crystal & symmetry & case & observed & theory & remark & result \\
\hline
NiB$_{2}$O$_{4}$ & C2/c, No. 15 & - & - & r2SCAN+U & - & volume per atom 7.7 Å³/atom \\
In$_{6}$PtGe$_{2}$O$_{9}$ & Fm-3m, No. 225 & - & - & HSE06 & - & calculated bandgap 2.55 eV \\
NpOsPN & P4/nmm & - & - & r2SCAN & - & λ$_{dip}$ (reflectance) 460 nm; reflectance at the dip minimum 35 % \\
SnGaCu & Fmmm, No. 69 & - & - & LDA & doubtful: it includes the strain energy of another functional's geometry & E$_{form}$ 0.02 eV atom⁻¹ \\
FeGa & Pnma & (102) surface & - & r2SCAN & - & surface energy 1.19 J m⁻² \\
RuReV$_{4}$ & P4/mmm, No. 123 & - & - & r2SCAN & - & average net Bader charge per V atom 0.65 e; average net Bader charge per Re atom -1.27 e; average net Bader charge per Ru atom -1.31 e \\
Sr2Mg(BO3)2 & C2/m & - & - & r2SCAN & - & elastic stiffness constant C$_{11}$ 254 GPa; elastic stiffness constant C$_{12}$ 76.4 GPa; elastic stiffness constant C$_{13}$ 51.5 GPa; elastic stiffness constant C$_{22}$ 296 GPa; elastic stiffness constant C$_{23}$ 47.0 GPa; elastic stiffness constant C$_{33}$ 143 GPa \\
SnHgLi$_{2}$S$_{2}$Se$_{2}$ & Fmm2, No. 42 & - & - & PBEsol & - & E$_{form}$ -0.71 eV atom⁻¹ \\
Pu$_{2}$CuKCl$_{8}$ & P-1, No. 2 & - & - & r2SCAN+rVV10 shifted to the HSE06 gap & - & index of refraction at 42° to the a-axis for a wavelength of 589 nm 1.81; index of refraction at 52° to the a-axis for a wavelength of 589 nm 1.86; refractive index at 36° from [001] at a wavelength of 589 nm 1.88 \\
Na2Ga2GeS6 & Fdd2 & - & band gap = 3.29 eV (orthorhombic) & HSE06 & - & calculated bandgap 3.85 eV \\
A-type Tm$_{2}$SiO$_{5}$ & - & - & - & HSE06 & 4f levels left out & calculated bandgap 6.51 eV \\
Heusler GaMnRu$_{2}$ & Fm-3m, No. 225 & neutral Mn vacancy, Mn-rich conditions & - & r2SCAN & - & formation energy 3.55 eV \\